Calculated properties

DFT-r2SCAN gives Ca5Ir3O12 [P-62m] (at 300 K) (remark: metallic, and in good metals electrons carry most of the heat; the lattice part leaves out scattering by electrons, so may be too high) a lattice contribution to the thermal conductivity of 11 W/(m·K), a k_L (no isotope scattering) of 12 W/(m·K), a phonon thermal conductivity κ_ph in grains of size 100 nm of 7.8 W/(m·K), a lattice thermal diffusivity α_L of 4.3 mm²/s, a constant-volume heat capacity of 2.64 MJ/(m³ K) and a heat-capacity-weighted anharmonic phonon linewidth as a percentage of frequency of 1.2.